DFT results

r2SCAN meta-GGA predicts that hexagonal Ti4C2AsTe (space group P-6m2, #187) has an interband ε2 (3 eV) of 13 and an interband ε2 (5 eV) of 12. HSE06 hybrid DFT gives orthorhombic NbAu (space group Cmme, #67) a density of states within about 0.2 eV of the Fermi level of 0.584 states/eV per atom and a mean Fermi velocity of 5.532 10⁵ m/s. r2SCAN meta-GGA gives tetragonal SrRhPdAs2 (space group I-4m2, #119) an interband ε2 (0.5 eV) of 60, an interband ε2 (0.75 eV) of 30, an interband ε2 (1 eV) of 15, an interband ε2 (1.25 eV) of 14, an interband ε2 (1.5 eV) of 14 and an interband ε2 (2 eV) of 10. r²SCAN+U gives triclinic V4O7F5 (space group P1, #1) (T/K = 300) a lattice thermal conductivity (a) of 3.3 W/(m K), a lattice thermal conductivity (b) of 3.9 W/(m K) and a lattice thermal conductivity (c) of 2.7 W/(m K). r2SCAN meta-GGA gives orthorhombic AgScSnSe4(121) surface (space group Imma, #74) a surface energy of 0.40 J/m². r2SCAN meta-GGA gives rhombohedral RbLi3(NO3)4 (space group R32, #155) a field gradient Vzz (Rb) of -6.12 ×10²¹ V/m², a field gradient's asymmetry (Rb) of 0.00, a quadrupole coupling size (Rb) of 19.8 MHz, a highest NQR line (Rb) of 9.88 MHz, a field gradient Vzz (Li) of 0.044 ×10²¹ V/m² and a field gradient's asymmetry (Li) of 0.39. r²SCAN+U gives monoclinic Sr3ZnCoO6 (space group C2/c, #15) (T/K = 300) a median free path (heat carriers) of 22 nm, a median speed (heat carriers) of 3.4 km/s and a median lifetime (heat carriers) of 6.0 ps. PET-OMAD-S (machine-learned potential) predicts that orthorhombic Zr2TiTe2 (space group Cmcm, #63) (remark: doubtful: it includes the strain energy of another functional's geometry) has an energy of mixing from Zr3Te2 and Ti3Te2 in the I4/mmm structure of 36.09 meV/atom. a fit to the RPA's screening (on r²SCAN's bands) predicts that rhombohedral BaSn2P2 (space group R-3m, #166) has an inverse range of the screening of 1.20 Å⁻¹. HSE06 + SOC gives free carriers (electrons) in weberite-type Ag2Te2O7 a Seebeck coefficient at 600 K (doping 1e+18 per cm³) of -472 μV/K, a Seebeck coefficient at 600 K (doping 1e+19 per cm³) of -298 μV/K and a Seebeck coefficient at 600 K (doping 1e+20 per cm³) of -123 μV/K. r2SCAN meta-GGA predicts that Pd8Bi4Se (space group Pmm2) has a states at Fermi level with spin-orbit coupling of 0.66 per eV per atom. r²SCAN+rVV10 shifted to the HSE06 gap predicts that monoclinic Na2Ca2US6 (space group C2/m, #12) has a calculated onset above band gap of 0.36 eV, an onset of direct absorption at 10 per μm of 2.93 eV, a direct absorption at 589 nm of 0.00 per μm and an efficiency of an ideal solar cell 0.5 μm thick by direct absorption of 9.2 %. r2SCAN meta-GGA predicts that Sn-119 Mossbauer data on monoclinic Au4SnSb2 (space group C2/c, #15) has an isomer shift against CaSnO3 or SnO2 (Sn) of 2.51 mm/s, a quadrupole splitting (Sn) of -1.15 mm/s, a field gradient Vzz (Sn) of 13.2 ×10²¹ V/m² and a field gradient's asymmetry (Sn) of 0.52. HSE06 hybrid DFT gives ZnIrAsO6 (space group P-31c) a calculated band gap of 0.21 eV. r²SCAN+rVV10 gives the (102) surface of Li5Te4I (space group I4/mmm) (remark: perhaps lowered by a distortion) a surface energy of 0.08 J/m². r²SCAN shifted to the HSE06 gap predicts that cubic Fr2HoAgF6 (space group Fm-3m, #225) (remark: 4f levels left out) has a refractive index at long wavelengths of 1.58, an electronic permittivity of 2.49, a refractive index at 589 nm of 1.59, a Abbe number of 78, an onset of direct absorption at 1 per μm of 6.33 eV and a calculated onset above band gap of 1.20 eV. DFT (PBEsol) predicts that rhombohedral Ga2Al5P7 (space group R3m, #160) has a volume of 20.4 Å³ per atom. r²SCAN+rVV10 gives CsHoCdTe3 (space group Cmcm) a bulk over shear modulus of 1.50, a longitudinal sound speed of 2.66 km/s, a transverse sound speed of 1.58 km/s, a mean sound speed of 1.75 km/s, a Debye temperature of 157 K and a minimum lattice thermal conductivity of 0.29 W/(m K). r2SCAN meta-GGA gives tetragonal La2YCo2B2N3 (space group I4/mmm, #139) a field gradient Vzz (La) of -1.14 ×10²¹ V/m², a field gradient's asymmetry (La) of 0.00, a quadrupole coupling size (La) of 5.69 MHz, a highest NQR line (La) of 1.22 MHz, a field gradient Vzz (Y) of -5.80 ×10²¹ V/m² and a field gradient's asymmetry (Y) of 0.00. r²SCAN+rVV10 gives MoNO2F5 (space group P1) a volume of 13.4 Å³ per atom. HSE06 hybrid DFT gives tetragonal WNi4Al3 (space group I4/mmm, #139) (uniaxial strain ε = -1% along [001]) a density of states within about 0.2 eV of the Fermi level of 0.322 states/eV per atom. r²SCAN+rVV10 shifted to the HSE06 gap gives monoclinic Ba2Zn2P3 (space group C2/m, #12) a refractive index at long wavelengths of 3.22, an electronic permittivity of 10.3, a refractive index at 589 nm of 3.80, a birefringence at long wavelengths of 0.133, a birefringence at 589 nm of 0.393 and an onset of direct absorption at 1 per μm of 0.97 eV. r2SCAN meta-GGA gives monoclinic La3Nb8O24 (space group C2/m, #12) a density of 5.22 g/cm³, an energy above competing phases of 12 meV/atom, a cohesive energy of 6.90 eV/atom and a states at Fermi level of 0.08 per eV per atom. HSE12 gives LaOs2Zn2C (space group P4/mmm) a density of states within about 0.2 eV of the Fermi level of 0.360 states/eV per atom, a shear modulus (Hill average) of 101.6 GPa, a Young's modulus (Hill average) of 255.8 GPa, an elastic constant C11 of 408.5 GPa, an elastic constant C12 of 110.8 GPa and an elastic constant C13 of 88.85 GPa. r2SCAN meta-GGA predicts that tetragonal ZrCoGe (space group P4/nmm, #129) has an electrons per atom (filled shells, Ge 4p) of 3.2 and a band centre from the Fermi level (filled shells, Ge 4p) of -3.26 eV. r2SCAN meta-GGA gives perovskite YGaO3 (space group Pnma, #62) a rms displacement at 298 K (O, a) of 0.071 Å, a rms displacement at 298 K (O, b) of 0.073 Å and a rms displacement at 298 K (O, c) of 0.072 Å. r²SCAN+rVV10 shifted to the HSE06 gap predicts that monoclinic C10H24N2O4 (space group C2/m, #12) has an onset of direct absorption at 1 per μm of 6.55 eV, a calculated onset above band gap of 1.19 eV, an onset of direct absorption at 10 per μm of 6.82 eV, a direct absorption at 589 nm of 0.00 per μm and an efficiency of an ideal solar cell 0.5 μm thick by direct absorption of 0.0 %. r²SCAN+rVV10 with HSE06 band edges predicts that Sb vacancy in Bi3SbTe6 (space group R-3m) (in the growth that favours it most) has a formation energy with Fermi level at valence band top (charge +3) of 1.64 eV, a formation energy with Fermi level at valence band top (charge +2) of 1.41 eV, a formation energy with Fermi level at valence band top (charge +1) of 1.10 eV, a formation energy with Fermi level at valence band top (charge 0) of 1.72 eV and a formation energy with Fermi level at valence band top (charge -3) of 1.82 eV. r2SCAN meta-GGA gives tetragonal La4Ag3 (space group I4/mmm, #139) a mean Bader charge (La) of 0.78 e and a mean Bader charge (Ag) of -1.03 e. r2SCAN meta-GGA predicts that tetragonal CdSiN2 (space group I-42d, #122) has a lattice constant a of 4.801 Å, a lattice constant c of 8.165 Å, a density of 5.947 g/cm³, a mean distance to the nearest neighbour of 1.880 Å, a shortest distance from Cd to its first shell of neighbours of 2.279 Å and a longest distance from Cd to its first shell of neighbours of 2.279 Å. r2SCAN meta-GGA predicts that tetragonal IrZn4 (space group I4/m, #87) has a formation energy of -0.21 eV per atom. r2SCAN meta-GGA predicts that rhombohedral Ba9Sc2Si6O24 (space group R-3, #148) has an electron Frohlich coupling of 5.00, an electron polaron binding of 266 meV and a mean longitudinal polar phonon of 49 meV.